formula, symmetry, system, theory, remark, result
Ag₂CdO₄, I4₁/a, Hᵢ defect, HSE, further charges may be stable, ε(+/0) − Ev 1.67 eV; Ec − ε(+/0) 0.48 eV
amorphous InGaZnO₄, -, "C_Zn defect, mean of the individual site values", r²SCAN, the same calculation in HSE06 failed its lab check; a learned potential made the glass, ε(2+/0) − Ev 2.02 eV
YSc₃Se₆, P2₁/m, "V_Sc defect, at (0.17, 0.25, 0.6) on a 2e lattice site", r2SCAN with HSE06 band edges, further charges may be stable, ε(+/2−) − Ev 0.21 eV; Ec − ε(+/2−) 0.96 eV; ε(2−/3−) − Ev 0.34 eV; Ec − ε(2−/3−) 0.83 eV
Ca₂SnO₄, Pbam, Sn_Ca defect, DD-RSH-CAM, further charges may be stable, ε(2+/0) − Ev 4.22 eV; Ec − ε(2+/0) 1.73 eV
ordered CdTe₀.₂₅Se₀.₇₅, P4̄3m, V_Se defect, HSE, further charges may be stable, ε(2+/0) − Ev 1.12 eV; Ec − ε(2+/0) 0.30 eV
hexagonal BN, -, Tiᵢ defect, r2SCAN+rVV10 with HSE06 band edges, -, ε(2+/+) − Ev 1.45 eV; Ec − ε(2+/+) 4.07 eV; ε(+/0) − Ev 3.86 eV; Ec − ε(+/0) 1.66 eV; ε(0/−) − Ev 4.71 eV; Ec − ε(0/−) 0.80 eV
ternary skutterudite Rh₂Ge₃Se₃, R3̄, "V_Se defect, Wyckoff position 18f (0.02, 0.19, 0.33)", r2SCAN with HSE06 band edges, -, ε(0/−) − Ev 0.71 eV; Ec − ε(0/−) 0.26 eV
MgTeO₄, P2/c, Mg_Te defect, r2SCAN with HSE06 band edges, further charges may be stable, ε(0/−) − Ev 1.49 eV; Ec − ε(0/−) 2.13 eV; ε(−/2−) − Ev 2.19 eV; Ec − ε(−/2−) 1.42 eV